Calculated properties

| formula | symmetry | theory | result |
|---|---|---|---|
| orthorhombic GeBi2Se2Te2 | Pmm2 | PBE | unit cell volume (Z = 2) 459.7 Å³ |
| trigonal Hf-W-Mn compound HfWMn4 | P-3m1 | HSE06 | unit cell volume 153.0 Å³; number of formula units Z 2 |
| orthorhombic BaSr3Pt8Ge2Sb6 | Fmm2 | r2SCAN | unit cell volume 1817 Å³; number of atoms in the cell 80 |
| trigonal barium aluminum germanide (BaAl2Ge2) | P-3m1 | r2SCAN | unit cell volume 124.1 Å³; number of formula units Z 1 |
| SrLaAuSi3 | Fmmm | r2SCAN | unit cell volume 1105 Å³; number of formula units Z 8 |
| monoclinic indium aluminum gallium phosphide (In3Al2GaP6) | Cm | r2SCAN+rVV10 | unit cell volume (Z = 2) 546.3 Å³ |
| rhombohedral aluminum titanium oxide (Al4Ti3O12) | R-3 | MACE-MPA-0 (machine-learned potential) | unit cell volume (hexagonal axes, 57 atoms) 549.5 Å³ |
| monoclinic zirconium rhodium germanide (Zr2RhGe) | P21/m | HSE06 | unit cell volume 149.4 Å³; number of formula units Z 2 |
| trigonal tin carbide (Sn3C) | P3m1 | RPBE | unit cell volume 102.0 Å³; number of formula units Z 1 |
| rhombohedral sodium barium silver bromide (NaBa2AgBr6) | R3 | PBEsol | unit cell volume (hexagonal axes, 30 atoms) 1004 Å³; volume per atom 33.47 Å³ |
| chalcopyrite zinc tin arsenide | - | r2SCAN | unit cell volume 404.6 Å³; number of formula units Z 4 |
| tetragonal Zr-Nb-Mo-Ga compound Zr8NbMoGa6 | I-42m | r2SCAN+SOC | unit cell volume 607.6 Å³; number of atoms in the cell 32 |
| rhombohedral SnPbSTe | R3m | MACE-MPA-0 (machine-learned potential) | unit cell volume (hexagonal axes, Z = 3) 407.3 Å³ |
| BeZn2PbTe4 | P-42m | LDA | unit cell volume 236.0 Å³; number of atoms in the cell 8 |
| FeBe2 | Fd-3m | r2SCAN | unit cell volume (Z = 8) 207.6 Å³ |
| monoclinic CaAsS3 | P21/c | r2SCAN | unit cell volume 470.4 Å³; number of formula units Z 4 |